At the HSE06 fit to orders, Monte Carlo level, MgMn2SnO6 in #146 (transition: Curie) shows a TC from Jij fitted to HSE06 energies of spin configurations of 107 K.